Task: estimate the r2SCAN+rVV10 result for the (001) surface of C2H8Br3CuNO [P-1] (ending in Br over H and Cu).
Answer: γ$_{surf}$ 0.3 J m-2

Q: What does DFT-r2SCAN give for the (01-15) surface of Hf4ZrN5 [R3m]?
A: The γ$_{surf}$ is 2.1 J m-2.

Q: What does DFT-r2SCAN give for the (001) surface plane of CaSeO$_{3}$ (calcium selenite) [P2$_{1}$/c] (outermost layer O, subsurface Ca)?
A: The γ$_{surf}$ is 0.6 J m-2.

Task: estimate the DFT-r2SCAN result for the (11-20) surface of CaScCu2Ge2 [P-3m1] (6.3 Å film).
Answer: γ$_{surf}$ 1.4 J m-2

Q: What does r2SCAN+rVV10 give for the (101) surface plane of RhBi$_{3}$ intermetallic [Pnma]?
A: The γ$_{surf}$ is 0.4 J m-2.

Q: What does DFT-r2SCAN give for the (11-1) surface plane of Ba$_{17}$SrCr$_{12}$S$_{36}$ (barium strontium chromium sulfide) [C2] (remark: may be polar)?
A: The γ$_{surf}$ is 0.7 J m-2.

Q: What does r2SCAN+rVV10 give for the (100) surface plane of NbO$_{2}$ (niobium dioxide) [P2$_{1}$/c]?
A: The γ$_{surf}$ is 1.3 J m-2.

Q: What does r2SCAN+rVV10 give for the (100) surface plane of CaBr$_{2}$ (calcium bromide) [Pa-3]?
A: The γ$_{surf}$ is 0.4 J m-2.

Task: estimate the vdW-DF-C09 result for the (100) surface plane of Rh$_{4}$Ni$_{3}$Ge (rhodium nickel germanide) [I4/mmm] (7.6 Å thin film) (remark: doubtful: it includes the strain energy of another functional's geometry).
Answer: γ$_{surf}$ 2.6 J m-2

Task: estimate the DFT-r2SCAN result for the (001) surface plane of YB$_{2}$C$_{2}$ [Pbam].
Answer: γ$_{surf}$ 1.8 J m-2

Task: estimate the r2SCAN+rVV10 result for the (111) surface plane of chalcopyrite BeGeP$_{2}$ (remark: may be polar).
Answer: γ$_{surf}$ 1.4 J m-2

Task: estimate the DFT-r2SCAN result for the (0001) surface plane of Au$_{2}$InGa$_{2}$ intermetallic [P6$_{3}$/mmc] (outermost layer Ga, subsurface Au).
Answer: γ$_{surf}$ 0.8 J m-2